Computed values

pyrite-type CdS2 [Pa-3] by PBEsol => volume of the conventional unit cell (Z = 4) 248.9 Å³, volume per atom 20.74 Å³
La3AuGa2 [P4/mmm] by r²SCAN => volume of the conventional unit cell 160.9 Å³, number of atoms in the cell 6
Cs4SnF6 [Imm2] by r²SCAN+rVV10 => volume of the conventional unit cell 566.5 Å³, number of atoms in the cell 22
Mo2Rh3Ni [P-6m2] by r²SCAN (remark: doubtful) => volume of the conventional unit cell 83.49 Å³, number of formula units Z 1
Hf2Zr2NbC4N [R-3m] by r²SCAN => volume of the conventional unit cell (hexagonal axes) 367.5 Å³, number of atoms in the cell 30
EuGe2P2 [R-3m] by rev-vdW-DF2 => volume of the conventional unit cell (hexagonal axes, 15 atoms) 320.4 Å³, volume per atom 21.36 Å³
BaI2 [I4/mmm] by rVV10 => volume of the conventional unit cell 283.8 Å³, number of formula units Z 2
Ga3AlP2As2 [P3m1] by PBEsol => volume of the conventional unit cell 171.3 Å³, number of atoms in the cell 8
NaScO2 [Cmme] by r²SCAN+rVV10 => volume of the conventional unit cell 721.9 Å³, number of formula units Z 16
samarium oxide fluoride (SmOF) [P4/nmm] by PBEsol => volume of the conventional unit cell (Z = 2) 74.04 Å³
Nb4CuAl [I422] by r²SCAN => volume of the conventional unit cell (Z = 2) 200.4 Å³, volume per atom 16.70 Å³
Ta3AuC2Sb [P2_1/m] by PBEsol => volume of the conventional unit cell (14 atoms) 207.8 Å³
alpha-quartz germanium oxide by LAK => volume of the conventional unit cell 124.7 Å³, number of atoms in the cell 9
AcBiO4 [P2_1/c] by r²SCAN => volume of the conventional unit cell (24 atoms) 378.2 Å³, volume per atom 15.76 Å³
trilithium borate (Li3BO3) [P2_1/c] by r²SCAN => volume of the conventional unit cell (Z = 4) 246.4 Å³
Th2Nb2C3 [C2/m] by r²SCAN => volume of the conventional unit cell 240.2 Å³, number of atoms in the cell 14
YO2 [Immm] by WC => volume of the conventional unit cell 159.9 Å³, number of formula units Z 4
BaCuP [P6_3/mmc] by PET-OMat-S (machine-learned potential) => volume of the conventional unit cell 142.4 Å³, number of formula units Z 2
InAlO2 [P6_3/mmc] by PET-OMAD-S (machine-learned potential) => volume of the conventional unit cell 94.57 Å³, number of formula units Z 2
SrCu4Au3O12 [Im-3] by r²SCAN => volume of the conventional unit cell (Z = 2) 420.8 Å³, volume per atom 10.52 Å³
Ca2TiCrO6 [P4/mmm] by PBE => volume of the conventional unit cell 112.8 Å³, number of formula units Z 1
CsZn4As3 [P4/mmm] by r²SCAN => volume of the conventional unit cell 186.3 Å³, number of atoms in the cell 8
Cs3TcO4 [I-42m] by HSE06 => volume of the conventional unit cell 396.5 Å³, number of atoms in the cell 16
ScHfCuGa [F-43m] by PBEsol => volume of the conventional unit cell 275.0 Å³, number of atoms in the cell 16, volume per atom 17.19 Å³